Simulation summary

According to r2SCAN+rVV10, monoclinic AgCeKSe3 (P21/m) has an electron density-of-states effective mass of 34 m₀, an effective density of states for electrons at T = 300 K of 5e+21 cm^-3, an energy separation to the next conduction band of 0.00 eV, an effective mass (holes) of 1.4 m₀, a density of states effective mass of holes of 4.0 m₀ and a VB effective density of states at 300 K of 2e+20 cm^-3.
At the DFT (r2SCAN) level, K3TlF4 (Amm2) shows an electron density-of-states effective mass of 2.0 m₀, an effective density of states for electrons at T = 300 K of 7e+19 cm^-3, an energy separation to the next conduction band of 1.10 eV, an effective mass (holes) of 0.65 m₀, a density of states effective mass of holes of 0.63 m₀ and a VB effective density of states at 300 K of 1.2e+19 cm^-3.
At the DFT (r2SCAN) level, rhombohedral Ca2LiAtO6 (R-3) shows an electron density-of-states effective mass of 0.99 m₀, an effective density of states for electrons at T = 300 K of 2.5e+19 cm^-3, an energy separation to the next conduction band of 4.20 eV, an effective mass (holes) of 3.5 m₀, a density of states effective mass of holes of 11 m₀ and a VB effective density of states at 300 K of 9.2e+20 cm^-3.
At the DFT (r2SCAN) level, high-pressure δ-V2O5 shows an electron density-of-states effective mass of 3.6 m₀, an effective density of states for electrons at T = 300 K of 1.7e+20 cm^-3, an energy separation to the next conduction band of 0.19 eV, an effective mass (holes) of 2.3 m₀, a density of states effective mass of holes of 3.4 m₀ and a VB effective density of states at 300 K of 1.6e+20 cm^-3.
According to DFT (r2SCAN), orthorhombic Cd2CaKF8 (Pmmm) has an electron density-of-states effective mass of 2.7 m₀, an effective density of states for electrons at T = 300 K of 1.1e+20 cm^-3, a separation between the lowest conduction band and the next one of the same spin of 4.68 eV, a separation between the spin-up and spin-down conduction band minima of 4.01 eV, an effective mass (holes) of 5.1 m₀ and a density of states effective mass of holes of 8.0 m₀.
According to DFT (r2SCAN), cubic Hf3GeO8 (P-43m) has an electron density-of-states effective mass of 2.6 m₀, an effective density of states for electrons at T = 300 K of 1e+20 cm^-3, an energy separation to the next conduction band of 0.00 eV, an effective mass (holes) of 5.0 m₀, a density of states effective mass of holes of 21 m₀ and a VB effective density of states at 300 K of 2.5e+21 cm^-3.
At the r2SCAN+rVV10 level, trigonal LaAgCs2I6 (P-3m1) shows an electron density-of-states effective mass of 1.7 m₀, an effective density of states for electrons at T = 300 K of 5.3e+19 cm^-3, an energy separation to the next conduction band of 0.12 eV, an effective mass (holes) of 1.7 m₀, a density of states effective mass of holes of 6.7 m₀ and a VB effective density of states at 300 K of 4.4e+20 cm^-3.
According to r2SCAN+rVV10, triclinic C10H8O5 (P-1) has an electron density-of-states effective mass of 6.1 m₀, an effective density of states for electrons at T = 300 K of 3.8e+20 cm^-3, an energy separation to the next conduction band of 0.02 eV, an effective mass (holes) of 21 m₀, a density of states effective mass of holes of 15 m₀ and a VB effective density of states at 300 K of 1.5e+21 cm^-3.
According to r2SCAN+rVV10, orthorhombic C12H22N4O2 (Fdd2) has an electron density-of-states effective mass of 10 m₀, an effective density of states for electrons at T = 300 K of 8.1e+20 cm^-3, an energy separation to the next conduction band of 0.00 eV, an effective mass (holes) of 5.8 m₀, a density of states effective mass of holes of 9.1 m₀ and a VB effective density of states at 300 K of 6.9e+20 cm^-3.
At the DFT (r2SCAN) level, tetragonal AlGaMgO4 (P4122) shows an electron density-of-states effective mass of 0.35 m₀, an effective density of states for electrons at T = 300 K of 5.3e+18 cm^-3, an energy separation to the next conduction band of 1.89 eV, an effective mass (holes) of 2.9 m₀, a density of states effective mass of holes of 7.1 m₀ and a VB effective density of states at 300 K of 4.8e+20 cm^-3.
According to DFT (r2SCAN), monoclinic TiU3Na4N8 (C2) has an electron density-of-states effective mass of 12 m₀, an effective density of states for electrons at T = 300 K of 9.9e+20 cm^-3, a separation between the lowest conduction band and the next one of the same spin of 0.01 eV, an effective mass (holes) of 41 m₀, a density of states effective mass of holes of 24 m₀ and a VB effective density of states at 300 K of 2.9e+21 cm^-3.
At the DFT (r2SCAN) level, cubic WMgSrRaO6 (F-43m) shows an electron density-of-states effective mass of 3.1 m₀, an effective density of states for electrons at T = 300 K of 1.3e+20 cm^-3, an energy separation to the next conduction band of 0.70 eV, an effective mass (holes) of 2.3 m₀, a density of states effective mass of holes of 7.7 m₀ and a VB effective density of states at 300 K of 5.4e+20 cm^-3.
According to r2SCAN+U, tetragonal VPbF5 (I4/m) has an electron density-of-states effective mass of 9.3 m₀, an effective density of states for electrons at T = 300 K of 7.1e+20 cm^-3, a separation between the lowest conduction band and the next one of the same spin of 0.00 eV, a separation between the spin-up and spin-down conduction band minima of 0.64 eV, a density of states effective mass of holes of 20 m₀ and a VB effective density of states at 300 K of 2.3e+21 cm^-3.
According to DFT (r2SCAN), CsNaSiF6 (P312) has an electron density-of-states effective mass of 0.62 m₀, an effective density of states for electrons at T = 300 K of 1.2e+19 cm^-3, an energy separation to the next conduction band of 2.32 eV, an effective mass (holes) of 47 m₀, a density of states effective mass of holes of 31 m₀ and a VB effective density of states at 300 K of 4.4e+21 cm^-3.
According to r2SCAN+rVV10, triclinic C10H22I2N10NiS2 (P-1) has an electron density-of-states effective mass of 11 m₀, an effective density of states for electrons at T = 300 K of 9.8e+20 cm^-3, a separation between the lowest conduction band and the next one of the same spin of 0.07 eV, a separation between the spin-up and spin-down conduction band minima of 0.56 eV, an effective mass (holes) of 29 m₀ and a density of states effective mass of holes of 8.5 m₀.
According to DFT (r2SCAN), trigonal V2Tl4O7 (P-3m1) has an electron density-of-states effective mass of 3.7 m₀, an effective density of states for electrons at T = 300 K of 1.8e+20 cm^-3, an energy separation to the next conduction band of 0.00 eV, an effective mass (holes) of 0.70 m₀, a density of states effective mass of holes of 0.71 m₀ and a VB effective density of states at 300 K of 1.5e+19 cm^-3.
At the DFT (r2SCAN) level, monoclinic V3LaO9 (P21/m) shows an electron density-of-states effective mass of 4.8 m₀, an effective density of states for electrons at T = 300 K of 2.6e+20 cm^-3, an energy separation to the next conduction band of 0.05 eV, an effective mass (holes) of 6.9 m₀, a density of states effective mass of holes of 11 m₀ and a VB effective density of states at 300 K of 9.3e+20 cm^-3.
At the r2SCAN+rVV10 level, C5H8N4O (P21/c) shows an electron density-of-states effective mass of 14 m₀, an effective density of states for electrons at T = 300 K of 1.3e+21 cm^-3, an energy separation to the next conduction band of 0.00 eV, an effective mass (holes) of 12 m₀, a density of states effective mass of holes of 11 m₀ and a VB effective density of states at 300 K of 9.2e+20 cm^-3.
According to r2SCAN+rVV10, orthorhombic Tl4AtBr3 (Cmmm) has an electron density-of-states effective mass of 0.49 m₀, an effective density of states for electrons at T = 300 K of 8.5e+18 cm^-3, an energy separation to the next conduction band of 0.09 eV, an effective mass (holes) of 0.38 m₀, a density of states effective mass of holes of 0.44 m₀ and a VB effective density of states at 300 K of 7.3e+18 cm^-3.
At the DFT (r2SCAN) level, orthorhombic CaP6N12H4 (Cmce) shows an electron density-of-states effective mass of 0.77 m₀, an effective density of states for electrons at T = 300 K of 1.7e+19 cm^-3, an energy separation to the next conduction band of 0.00 eV, an effective mass (holes) of 2.3 m₀, a density of states effective mass of holes of 2.6 m₀ and a VB effective density of states at 300 K of 1.1e+20 cm^-3.
According to r2SCAN+rVV10, monoclinic ThCaRb2Se4 (P2/m) has an electron density-of-states effective mass of 0.98 m₀, an effective density of states for electrons at T = 300 K of 2.4e+19 cm^-3, an energy separation to the next conduction band of 0.85 eV, an effective mass (holes) of 1.4 m₀, a density of states effective mass of holes of 1.9 m₀ and a VB effective density of states at 300 K of 6.6e+19 cm^-3.
At the r2SCAN+rVV10 level, monoclinic C10H8Br4N2Pt (Pc) shows an electron density-of-states effective mass of 4.5 m₀, an effective density of states for electrons at T = 300 K of 2.4e+20 cm^-3, an energy separation to the next conduction band of 0.00 eV, an effective mass (holes) of 3.8 m₀, a density of states effective mass of holes of 5.0 m₀ and a VB effective density of states at 300 K of 2.8e+20 cm^-3.
According to r2SCAN+U+rVV10, monoclinic MnRbIBr2 (P21/m) has an electron density-of-states effective mass of 1.1 m₀, an effective density of states for electrons at T = 300 K of 2.7e+19 cm^-3, a separation between the lowest conduction band and the next one of the same spin of 0.06 eV, an effective mass (holes) of 4.1 m₀, a density of states effective mass of holes of 4.6 m₀ and a VB effective density of states at 300 K of 2.5e+20 cm^-3.
According to DFT (r2SCAN), SbBO4 (I41/amd) has an electron density-of-states effective mass of 0.30 m₀, an effective density of states for electrons at T = 300 K of 4.2e+18 cm^-3, an energy separation to the next conduction band of 1.67 eV, an effective mass (holes) of 2.0 m₀, a density of states effective mass of holes of 3.1 m₀ and a VB effective density of states at 300 K of 1.4e+20 cm^-3.
According to DFT (r2SCAN), orthorhombic HfAl2O5 (Cmcm) has an electron density-of-states effective mass of 1.4 m₀, an effective density of states for electrons at T = 300 K of 4.1e+19 cm^-3, an energy separation to the next conduction band of 0.25 eV, an effective mass (holes) of 1.3 m₀, a density of states effective mass of holes of 1.6 m₀ and a VB effective density of states at 300 K of 4.9e+19 cm^-3.
At the r2SCAN+rVV10 level, orthorhombic Ag2LiKI4 (I222) shows an electron density-of-states effective mass of 0.45 m₀, an effective density of states for electrons at T = 300 K of 7.6e+18 cm^-3, an energy separation to the next conduction band of 1.94 eV, an effective mass (holes) of 0.54 m₀, a density of states effective mass of holes of 0.55 m₀ and a VB effective density of states at 300 K of 1e+19 cm^-3.
According to r2SCAN+rVV10, orthorhombic InNaRb2P2 (Ibam) has an electron density-of-states effective mass of 0.19 m₀, an effective density of states for electrons at T = 300 K of 2.1e+18 cm^-3, an energy separation to the next conduction band of 0.39 eV, an effective mass (holes) of 1.3 m₀, a density of states effective mass of holes of 1.9 m₀ and a VB effective density of states at 300 K of 6.5e+19 cm^-3.
At the r2SCAN+rVV10 level, C2H2Cl2N2PbS2 (P212121) shows an electron density-of-states effective mass of 7.0 m₀, an effective density of states for electrons at T = 300 K of 4.6e+20 cm^-3, an energy separation to the next conduction band of 0.00 eV, an effective mass (holes) of 2.9 m₀, a density of states effective mass of holes of 4.0 m₀ and a VB effective density of states at 300 K of 2e+20 cm^-3.
At the DFT (r2SCAN) level, OsScSr2O6 double perovskite shows an electron density-of-states effective mass of 1.8 m₀, an effective density of states for electrons at T = 300 K of 5.8e+19 cm^-3, a separation between the lowest conduction band and the next one of the same spin of 0.62 eV, an effective mass (holes) of 2.1 m₀, a density of states effective mass of holes of 3.7 m₀ and a VB effective density of states at 300 K of 1.8e+20 cm^-3.
At the r2SCAN+rVV10 level, monoclinic YEr2Cs3S6 (C2/m) shows an electron density-of-states effective mass of 1.1 m₀, an effective density of states for electrons at T = 300 K of 3.1e+19 cm^-3, an energy separation to the next conduction band of 0.60 eV, an effective mass (holes) of 0.98 m₀, a density of states effective mass of holes of 1.9 m₀ and a VB effective density of states at 300 K of 6.6e+19 cm^-3.
At the r2SCAN+rVV10 level, monoclinic C4H7CuNO5 (P21/c) shows an electron density-of-states effective mass of 5.4 m₀, an effective density of states for electrons at T = 300 K of 3.2e+20 cm^-3, a separation between the lowest conduction band and the next one of the same spin of 0.00 eV, a separation between the spin-up and spin-down conduction band minima of 2.63 eV, an effective mass (holes) of 7.1 m₀ and a density of states effective mass of holes of 8.3 m₀.
According to r2SCAN+rVV10, tetragonal SnZn2Se4 (P-42m) has an electron density-of-states effective mass of 0.18 m₀, an effective density of states for electrons at T = 300 K of 1.8e+18 cm^-3, an energy separation to the next conduction band of 1.84 eV, an effective mass (holes) of 0.65 m₀, a density of states effective mass of holes of 0.72 m₀ and a VB effective density of states at 300 K of 1.5e+19 cm^-3.